Computed values

With r2SCAN meta-GGA, we obtain for Zr2Ni2Sn [P4/mbm] an electrons per atom (filled shells, Zr 4d) of 3.2, a band centre from the Fermi level (filled shells, Zr 4d) of -2.51 eV, an electrons per atom (filled shells, Ni 3d) of 8.8, a band centre from the Fermi level (filled shells, Ni 3d) of -2.28 eV, an electrons per atom (filled shells, Sn 5s) of 1.3 and a band centre from the Fermi level (filled shells, Sn 5s) of -8.37 eV. With r2SCAN+rVV10, we obtain for BaTm2Te4 [Pnma] an electron effective mass of 0.40 m_e. Calculations on CaLaON [P4/mmm] with r2SCAN meta-GGA yield an electron mass (in the ab plane) of 0.29 m_e and an electron mass (along c) of 1.6 m_e. With r2SCAN+rVV10 shifted to the HSE06 gap, we obtain for Pb2YPaS6 [R3] a refractive index at 589 nm (across c) of 2.87 and a refractive index at 589 nm (along c) of 2.77. With r2SCAN meta-GGA, we obtain for Sn2PbSi5 [P-42m] (-2.25% uniaxial strain along [001]) (remark: without LO-TO splitting) a highest zone-center phonon of 428 cm-1. With r2SCAN meta-GGA, we obtain for the (10-11) facet of LaYO3 [P6/mmm] (4.0 Å film) a surface ionization energy of 4.16 eV. With HSE06 with spin–orbit coupling, we obtain for Zn0.5625Mg0.4375S0.5Se0.5/Ge on GaAs(110) (remark: this method failed a lab check: barrier for electrons) an electron barrier from the first layer into the second of -0.175 eV. With r2SCAN+rVV10, we obtain for HfWN [P31m] a volume of 13.4 Å³/atom. Calculations on Fm-3m Cu(110) on F-43m CdS(110) with r2SCAN+rVV10 with HSE06 band edges (remark: this method failed a lab check: a barrier's change between two metals on one substrate) yield an electron barrier of 0.29 eV and a hole barrier of 1.82 eV. Experimentally, Cu on CdS has a Schottky barrier for electrons of 0.5 eV (300 K, n-type). Calculations on the (011) facet of MgZr3N [Cmcm] with r2SCAN meta-GGA yield a surface energy of 1.69 J/m2. With r2SCAN+rVV10, we obtain for C6H12N2O5S [P-1] a shear modulus of 8.4 GPa, a Young's modulus of 22.3 GPa, a Poisson ratio of 0.33, a density of 1.74 g/cm³, a hydrostatic bulk modulus of 18.9 GPa and a universal anisotropy index of 2.4. Calculations on Au2CrO2 [P-3m1] (on the lattice of Ag2CrO2) with GGA-PBEsol yield a lowest optical phonon at the zone centre (negative if imaginary) of 29.00 cm⁻¹. Calculations on Cs2Na2ZrTe4 [C222] with r2SCAN+rVV10 yield a mean Bader basin volume (Cs) of 44.5 Å³, a mean Bader basin volume (Na) of 10.5 Å³, a mean Bader basin volume (Zr) of 18.0 Å³ and a mean Bader basin volume (Te) of 62.1 Å³. With r2SCAN meta-GGA, we obtain for Mg3Rh4Ga [P4/mmm] a bulk modulus of 147 GPa. Calculations on a film of TaSe3(001) on CdZnTe2(112) [zincblende (110)] with r2SCAN+rVV10 (remark: this method failed a lab check: work of separation) yield a work of separation of 0.21 J/m². With r2SCAN meta-GGA, we obtain for Zr2Ru5SiB2 [P4/mbm] a mean Bader basin volume (Zr) of 12.0 Å³, a mean Bader basin volume (Ru) of 15.8 Å³, a mean Bader basin volume (Si) of 11.9 Å³ and a mean Bader basin volume (B) of 7.7 Å³. With r2SCAN+rVV10 shifted to the HSE06 gap, we obtain for LaAuTe2 [Pm] a calculated onset above band gap of 0.41 eV, an onset of direct absorption at 10 per μm of 1.80 eV, a direct absorption at 589 nm of 24 per μm and an efficiency of an ideal solar cell 0.5 μm thick by direct absorption of 11.0 %. Calculations on electrons in SrCaHf2O6 [Imm2] with r2SCAN with spin–orbit coupling yield a highest power factor over relaxation time (with a coefficient of at least 100 microvolt per K, 600 K) of 13 ×10¹⁰ W/(m K² s). With r2SCAN meta-GGA, we obtain for W3N [P6322] (at 3 GPa) a density of states within about 0.2 eV of the Fermi level of 0.479 states/eV per atom. Calculations on BaCF [C2/m] with r2SCAN with spin–orbit coupling yield a valence spin splitting of 0.00 meV, a valence spin splitting coefficient α of 0.00 eV Å, a conduction spin splitting of 0.00 meV and a conduction spin splitting coefficient α of 0.00 eV Å. Calculations on KH2PO4 [Fdd2] with r2SCAN meta-GGA yield an elastic constant (C11) of 41.8 GPa, an elastic constant (C12) of 29.0 GPa, an elastic constant (C13) of 14.7 GPa, an elastic constant (C22) of 42.8 GPa, an elastic constant (C23) of 14.8 GPa and an elastic constant (C33) of 58.1 GPa. With LAK, we obtain for Ca5As8 [C2/m] (remark: doubtful: it includes the strain energy of another functional's geometry) a formation energy of -0.89 eV/atom. With r2SCAN+rVV10, we obtain for C12H10CuN2O6 [Cc] an energy above hull of 211 meV/atom, a cohesive energy of 5.14 eV/atom and a density of 1.99 g/cm³. Calculations on SrV2O6 [C2/m] with r2SCAN meta-GGA yield an energy above hull of 18 meV/atom, a cohesive energy of 5.93 eV/atom and a density of 3.43 g/cm³. With r2SCAN with HSE06 band edges, we obtain for a Cl_S center in olivine-type Ca2SiS4 (site 8d at 0.17 0.54 0.27) a transition level above valence band (+1/0) of 2.68 eV, a transition level below conduction band (+1/0) of 1.57 eV, a transition level above valence band (0/-1) of 3.09 eV and a transition level below conduction band (0/-1) of 1.16 eV. With HSE06 hybrid DFT, we obtain for a Ta_Hf center in Hf4SiP [P4/mcc] (1 in 16) a density of states within about 0.4 eV of the Fermi level of 0.324 states/eV per atom. Calculations on Mg2VN3 [Cmc21] with r2SCAN meta-GGA yield a rms displacement along one axis at 298 K (Mg) of 0.082 Å, a rms displacement along one axis at 298 K (V) of 0.062 Å and a rms displacement along one axis at 298 K (N) of 0.078 Å. With r2SCAN meta-GGA, we obtain for Cr2MnCo5 [I4/mmm] a plasma frequency of 2.79 eV, a rms Fermi velocity of 2.05 ×10⁵ m/s, a resistivity times mean free path of 15.9 ×10⁻¹⁶ Ω m², a lowest plasma frequency of 1.48 eV, a highest plasma frequency of 3.25 eV and a resistivity times mean free path along best axis of 12.2 ×10⁻¹⁶ Ω m². With GW (G₀W₀@r2SCAN), we obtain for MgCd7O8 [P3m1] a quasiparticle weight at valence top of 0.69 and a quasiparticle weight at conduction bottom of 0.77. Calculations on In4AlP4Sb [Imm2] (-0.75% uniaxial strain along [010]) with PET-OMAD-S (machine-learned potential) yield a volume of 25.8 Å³/atom. With r2SCAN+rVV10, we obtain for LaY2O3(OH)Se [R-3m] a density of 5.44 g/cm³, an energy above competing phases of 49 meV/atom and a cohesive energy of 6.41 eV/atom. Calculations on B2 FeSi (+3% biaxial strain in the (001) plane) with HISS yield a volume of 10.2 Å³/atom.